Simulation summary

When Na3B20 in #65 is calculated with r²SCAN, the g(EF) is 0.083 per eV per atom.
We ran r²SCAN on BaRh3 in #166 and found that its g(EF) is 1.05 per eV per atom.